Calculated properties

Crystal & Symmetry & System & Functional & Remark & Surface energy σ [J/m^2] \\
\hline
KAgNi2F6 & P4/mmm & (110) surface & r2SCAN+U & - & 0.7 \\
GaBa4O & P21/m, #11 & (101) facet, Ba-terminated, with Ba and Ga beneath & r2SCAN & - & 0.4 \\
zincblende MgTe & - & (211) facet & r2SCAN+rVV10 & - & 0.6 \\
SrO & Pm-3m & (310) surface & r2SCAN & perhaps lowered by a distortion & 0.7 \\
Os10Ta3Zr2Sc5 & C2/m, #12 & (201) facet & r2SCAN & - & 2.8 \\
ReCr8 & I4/mmm, #139 & (310) facet & r2SCAN & - & 2.8 \\
AlScSr2Se5 & Cmc21, #36 & (100) facet, AlScSr2Se5-terminated, with AlScSr2Se5 beneath & r2SCAN+rVV10 & - & 0.9 \\
AlZnPS & R3m, #160 & (11-20) facet, AlZnPS-terminated, with AlZnPS beneath & r2SCAN & - & 0.8 \\
Ti3NbRu4 & P4/mmm & (110) surface, 6.5 Å film & HSE06 & doubtful: it includes the strain energy of another functional's geometry & 2.8 \\
Ba4Mn3Th(PO4)8 & C2/m & (100) surface & r2SCAN+U & may be polar & 0.6 \\
CuZrSiAs & P4/nmm, #129 & (111) facet & r2SCAN & - & 1.5 \\
Pd8Pt3Mg2 & P-1, #2 & (010) facet, thickness t = 11.8 Å & HSE06 & doubtful: it includes the strain energy of another functional's geometry & 1.6 \\
Cu2B2Se3S & C2, #5 & (210) facet & r2SCAN & - & 0.4 \\
Ag2YLa & Fm-3m, #225 & (110) facet, thickness t = 13.0 Å & SOGGA & doubtful: it includes the strain energy of another functional's geometry & 1.0 \\
ZrTl2Br6 & C2/m, #12 & (001) facet, thickness t = 12.2 Å & LAK & doubtful: it includes the strain energy of another functional's geometry & 0.1 \\
HgCd4SeTe4 & Imm2, #44 & (100) facet, thickness t = 4.5 Å & HSE06 & - & 0.2 \\